compound  symmetry  theory  result
ScBiO3  C2/m, No. 12  HSE  formation energy per atom -2.44 eV/atom
Nb4InAlC2  P-6m2, No. 187  r²SCAN  intrinsic resistivity at 300 K 23.0 micro-ohm cm
In12Sn3Sb  P4/mmm, No. 123  r²SCAN  electron occupation of the 5s subshell per indium atom 1.3; barycentre of the filled part of the In 5s band referenced to the Fermi energy -4.54 eV; electron occupation of the 5p subshell per indium atom 1.7; barycentre of the filled part of the In 5p band referenced to the Fermi energy -3.74 eV; electron occupation of the 5s subshell per tin atom 1.6; barycentre of the filled part of the Sn 5s band referenced to the Fermi energy -6.57 eV
C16H18N2S2  P2_1/c, No. 14  r2SCAN+rVV10  principal EFG component V_zz at the N site -8.42 ×10²¹ V/m²; (V_xx − V_yy)/V_zz at the N site 0.23; absolute value of eQV_zz/h at the nitrogen nucleus 4.16 MHz; frequency of the uppermost N NQR line 3.36 MHz; principal EFG component V_zz at the S site 15.8 ×10²¹ V/m²; (V_xx − V_yy)/V_zz at the S site 0.48
Y3ScIn  Cmcm, No. 63  r²SCAN  atomic volume 28.5 A^3/atom
Y2ScAl6  P6/mmm, No. 191  r²SCAN  DOS at the Fermi level 0.38 per eV per atom
Ta3Co5  Cmcm, No. 63  r²SCAN  shear modulus of elasticity 80 GPa; elastic modulus 212 GPa
HfOsWSe6  P1, No. 1  HSE06+D3  atomic volume 19.9 A^3/atom